At the r²SCAN level, V₅RhIn₂ (space group P-4m2, No. 115) shows a unit-cell volume (Z = 1) of 120.3 Å³.
At the PBEsol level, Rh2Co3 (space group R-3m) shows a unit-cell volume (hexagonal axes) of 179.1 Å³ and a number of atoms in the cell of 15.